Calculated properties

formula & space group & theory & Weiss temperature θ$_W$ [K] & experimental value \\
\hline
2H-chromium diselenide & - & r²SCAN & -936 & - \\
C36 MgNi$_2$ & - & r²SCAN & 148 & - \\
tetragonal RbK₂Cu₂Cl₇ & I4/mmm & r²SCAN & -91 & - \\
CaFeOS & P6$_3$mc & r²SCAN & -268 & - \\
C$_{10}$H$_9$CuN$_3$O$_6$PV & P-1 & r2SCAN+rVV10 & 0.67 & - \\
Cs$_8$Ni$_3$O$_8$ & C2/m & r2SCAN+U+rVV10 & -5.1 & - \\
CrF$_4$ (chromium tetrafluoride) & C2/c & r2SCAN+U+rVV10 & -5.9 & CrF4 (amorphous): Curie-Weiss temperature -70 K \\
Ba$_3$MgW$_2$O$_9$ & C2 & r2SCAN+U & 2.5 & - \\
ZnMn$_2$Cl$_6$ & C2/c & r2SCAN+U+rVV10 & -37 & - \\
Ba$_3$ZnRuIrO$_9$ & P-3m1 & r²SCAN & -189 & - \\
C$_{16}$H$_{20}$Gd$_2$O$_{20}$S$_2$ & P-1 & r2SCAN+rVV10 & 0.036 & - \\
MgMnPa2O8 & C2 & r²SCAN & -6.3 & - \\